monoclinic Mn2(SO4)(OH)2 (No. 15) by r²SCAN+U -> mass-specific isochoric heat capacity at 298 K 0.717 J g⁻¹ K⁻¹
Ag2PdF5 (C2/c) by r2SCAN meta-GGA -> mass-specific isochoric heat capacity at 298 K 0.427 J g⁻¹ K⁻¹
InV(PO4)2 (C2/m) by r²SCAN+U -> mass-specific isochoric heat capacity at 298 K 0.544 J g⁻¹ K⁻¹
AgFe3(SO4)2(OH)6 (R-3m) by r²SCAN+U -> mass-specific isochoric heat capacity at 298 K 0.684 J g⁻¹ K⁻¹
Ruddlesden-Popper Sr3Fe2O6 (I4/mmm) by r²SCAN+U -> mass-specific isochoric heat capacity at 298 K 0.485 J g⁻¹ K⁻¹
Cd(H2PO4)2·2H2O (P21/c) by r²SCAN+rVV10 -> mass-specific isochoric heat capacity at 298 K 0.749 J g⁻¹ K⁻¹
triclinic AgMnF6 (No. 2) by r²SCAN+U -> mass-specific isochoric heat capacity at 298 K 0.588 J g⁻¹ K⁻¹
triclinic Sr2Cu(HSeO3)2(SeO3)2 (No. 2) by r2SCAN meta-GGA -> mass-specific isochoric heat capacity at 298 K 0.505 J g⁻¹ K⁻¹
orthorhombic BaAg2SnS4 (No. 23) by r2SCAN meta-GGA -> mass-specific isochoric heat capacity at 298 K 0.311 J g⁻¹ K⁻¹
tetragonal Ba9Ge4O (No. 87) by r2SCAN meta-GGA -> mass-specific isochoric heat capacity at 298 K 0.222 J g⁻¹ K⁻¹
monoclinic CuC10N3H9Cl2 (No. 5) by r²SCAN+rVV10 -> mass-specific isochoric heat capacity at 298 K 0.827 J g⁻¹ K⁻¹
YAM (Y4Al2O9) by r2SCAN meta-GGA -> mass-specific isochoric heat capacity at 298 K 0.506 J g⁻¹ K⁻¹
trigonal CdZnO2 (No. 156) by r2SCAN meta-GGA -> mass-specific isochoric heat capacity at 298 K 0.395 J g⁻¹ K⁻¹
monoclinic CrSbS4 (No. 12) by r²SCAN+rVV10 -> mass-specific isochoric heat capacity at 298 K 0.441 J g⁻¹ K⁻¹
orthorhombic AgPdInO4 (No. 74) by r2SCAN meta-GGA -> mass-specific isochoric heat capacity at 298 K 0.350 J g⁻¹ K⁻¹
trigonal Sc2O2S (No. 164) by r2SCAN meta-GGA -> mass-specific isochoric heat capacity at 298 K 0.648 J g⁻¹ K⁻¹
MgNi3F8 (R-3m) by r²SCAN+U+rVV10 -> mass-specific isochoric heat capacity at 298 K 0.699 J g⁻¹ K⁻¹
rhombohedral CuF3 (No. 167) by r2SCAN meta-GGA -> mass-specific isochoric heat capacity at 298 K 0.673 J g⁻¹ K⁻¹
orthorhombic SrNb2O4 (No. 57) by r2SCAN meta-GGA -> mass-specific isochoric heat capacity at 298 K 0.393 J g⁻¹ K⁻¹
tetragonal KGa3 (No. 119) by r2SCAN meta-GGA -> mass-specific isochoric heat capacity at 298 K 0.386 J g⁻¹ K⁻¹
A-site-ordered perovskite YMn3Al4O12 by r²SCAN+U -> mass-specific isochoric heat capacity at 298 K 0.625 J g⁻¹ K⁻¹
rhombohedral IrF3 (No. 167) by r2SCAN meta-GGA -> mass-specific isochoric heat capacity at 298 K 0.318 J g⁻¹ K⁻¹
monoclinic AgFeF5 (No. 15) by r²SCAN+U -> mass-specific isochoric heat capacity at 298 K 0.577 J g⁻¹ K⁻¹
SrCuF4 (I4/mcm) by r2SCAN meta-GGA -> mass-specific isochoric heat capacity at 298 K 0.573 J g⁻¹ K⁻¹